K3PaSn2S6 (C2/m), K on Sn's site, in the growth that favours it most | r²SCAN+rVV10 with HSE06 band edges | defect formation energy at mid-gap -0.27 eV
monoclinic K2OsBr6 (No. 12), (110) slab, 5.9-Å-thick slab | HSE06 | computed band gap 1.5 eV